Simulation summary

With HSE12s, we obtain for HfV2N in P4/nmm a density of electronic states g(E) within roughly 0.2 eV on either side of the Fermi level of 0.608 states/eV per atom.

Calculations on chromium iridium arsenide (CrIr5As) in P4/mmm (lattice fixed to that of CrPt5As) with PBEsol yield a density of electronic states g(E) within roughly 0.2 eV on either side of the Fermi level of 0.683 states/eV per atom, a degree of spin polarisation around EF of 25.47 %, a maximum site-projected spin moment of 0.992 μB, a uniaxial magnetocrystalline anisotropy constant Ku (positive for easy axis) of -4.410 MJ/m³ and an orbital moment of the most magnetic element of 0.073 μB.

Calculations on the V-Fe compound VFe3 in Pm-3m (+0.5% strain applied along the [111] axis) with r2SCAN (remark: doubtful) yield a density of electronic states g(E) within roughly 0.2 eV on either side of the Fermi level of 0.851 states/eV per atom, an average band velocity magnitude at EF of 2.357 10⁵ m/s, a degree of spin polarisation around EF of -92.85 %, a maximum site-projected spin moment of 2.394 μB, a strain energy Es of -1.499 meV/atom and a stress along the uniaxial loading direction (positive for tension) of -4.515 GPa.

With PBEsol, we obtain for the Ni-Cu-Zn compound Ni2CuZn in C2/m (lattice fixed to that of Ir2CuZn) a density of electronic states g(E) within roughly 0.2 eV on either side of the Fermi level of 0.856 states/eV per atom, an average band velocity magnitude at EF of 3.467 10⁵ m/s, a degree of spin polarisation around EF of -12.89 % and a maximum site-projected spin moment of 0.153 μB.

Calculations on tantalum platinum silicide (TaPtSi) in P-62m with r2SCAN yield a density of electronic states g(E) within roughly 0.2 eV on either side of the Fermi level of 0.527 states/eV per atom, a Hill shear modulus of 114.6 GPa, a polycrystalline Young's modulus (Hill) of 296.4 GPa, an elastic stiffness coefficient c11 of 394.0 GPa, an elastic stiffness coefficient c12 of 178.7 GPa and an elastic stiffness coefficient c13 of 166.8 GPa.

With r2SCAN, we obtain for BaCaCu in I4mm a density of electronic states g(E) within roughly 0.2 eV on either side of the Fermi level of 0.956 states/eV per atom, an average band velocity magnitude at EF of 3.585 10⁵ m/s, an isotropically averaged Drude plasma energy of 3.601 eV, a Drude ħω_p (ab-plane component) of 3.643 eV, a bare c-axis plasma frequency ωp,c of 3.515 eV and a ρ0λ averaged over transport directions of 17.73 10⁻¹⁶ Ω m².

With rSCAN, we obtain for PtCoO2 delafossite (uniaxial [0001] strain of +3%, laterally clamped) a density of electronic states g(E) within roughly 0.2 eV on either side of the Fermi level of 0.220 states/eV per atom and an average band velocity magnitude at EF of 4.962 10⁵ m/s.

Calculations on Co4Al2Si3Ge in Cm with optPBE-vdW yield a density of electronic states g(E) within roughly 0.2 eV on either side of the Fermi level of 0.326 states/eV per atom.

Calculations on CaLaAuIn in F-43m with SCAN yield a density of electronic states g(E) within roughly 0.2 eV on either side of the Fermi level of 0.546 states/eV per atom and an average band velocity magnitude at EF of 5.684 10⁵ m/s.

With PBEsol+SOC, we obtain for the Sc-Ir-Au compound Sc4IrAu in P4/mmm (remark: doubtful) a density of electronic states g(E) within roughly 0.2 eV on either side of the Fermi level of 1.509 states/eV per atom.

Calculations on MgLa2Zn3 in P4/mmm (+3% shear strain between [110] and [001]) with rev-vdW-DF2 yield a density of electronic states g(E) within roughly 0.2 eV on either side of the Fermi level of 0.785 states/eV per atom.

With TPSS, we obtain for the Hf-Ir-Cu compound HfIr2Cu in P4/mmm a density of electronic states g(E) within roughly 0.2 eV on either side of the Fermi level of 0.815 states/eV per atom and an average band velocity magnitude at EF of 3.070 10⁵ m/s.